Simulation summary

Within BEEF-vdW, Pt<sub>3</sub>NiRu<sub>4</sub>P<sub>4</sub> in #215 is found to have an energy of formation of -0.4 eV/atom.
LaSbTe<sub>3</sub> in #129 was studied in r²SCAN+rVV10, where its energy of formation equals -0.9 eV/atom.
Within DFT-r2SCAN, Bi<sub>5</sub>AlBa<sub>2</sub> in #107 is found to have an energy of formation of -0.5 eV/atom.
Within r²SCAN+rVV10, UTm<sub>2</sub>Sr<sub>3</sub>P<sub>6</sub> in #12 is found to have an energy of formation of -1.5 eV/atom.
Within r²SCAN0, caesium metaphosphate (CsPO<sub>3</sub>) in #82 is found to have an energy of formation of -2.5 eV/atom. When CsPO3 (phase not stated) is measured, the formation enthalpy is -296.7 kcal/mol (298 K).
Within DFT-r2SCAN, Ce2CoSe4 in Pc is found to have an energy of formation of -1.6 eV/atom.
CoFeZr<sub>4</sub> in #97 was studied in MS2 (remark: doubtful: it includes the strain energy of another functional's geometry), where its energy of formation equals -0.2 eV/atom.
Within DFT-r2SCAN, gadolinium scandium oxide (GdScO<sub>3</sub>) in #148 is found to have an energy of formation of -3.7 eV/atom.
Sn in Cmmm was studied in r²SCAN+rVV10, where its energy of formation equals 0.1 eV/atom. In the lab, Sn (grey tin, Fd-3m) shows a formation enthalpy of -2.09 kJ/mol (298 K, relative to white tin).
MgCa<sub>3</sub>Se<sub>4</sub> in #123 was studied in r²SCAN+rVV10, where its energy of formation equals -2.1 eV/atom.
Within DFT-HSE06, CdSnGeAsP in Pm is found to have an energy of formation of 0.0 eV/atom.
Nb6IrSn in Pm-3 was studied in optB88-vdW, where its energy of formation equals -0.2 eV/atom.
Within DFT-r2SCAN, Al<sub>3</sub>RhZr<sub>2</sub> in #166 is found to have an energy of formation of -0.8 eV/atom.
Sn<sub>2</sub>AuPdCu<sub>2</sub> in #129 (2 + 2 superlattice) was studied in r²SCAN+SOC (remark: doubtful: it includes the strain energy of another functional's geometry), where its energy of formation equals -0.1 eV/atom.
Within r²SCAN+rVV10, TaTl<sub>2</sub>RbTe<sub>4</sub> in #23 is found to have an energy of formation of -0.5 eV/atom.
Within PET-OMat-S (machine-learned potential), InSc<sub>3</sub>S<sub>6</sub> in #146 is found to have an energy of formation of -1.5 eV/atom.